Calculated properties

Within r²SCAN+rVV10 with HSE06 band edges, monolayer SnS2 on VS2 (remark: this method failed a lab check: a barrier's change between two contacts, against spectra) is found to have an electron barrier of 0.623 eV and a hole barrier of 1.84 eV.
Sm3Cu6Sn5(031) (space group Immm) was studied in DFT-r2SCAN, where its work function equals 3.6 eV.
Sr2SbAs2 (space group P4/mbm) was studied in r²SCAN+rVV10, where its mean Bader charge (Sr) equals 1.39 e, its mean Bader charge (Sb) equals -0.19 e and its mean Bader charge (As) equals -1.30 e.
the cubic titanium carbide (100)/tetragonal Ga2AsP(100) [zincblende (110)] interface was studied in r²SCAN+rVV10 (remark: this method failed a lab check: work of separation), where its work of separation equals 1.32 J/m².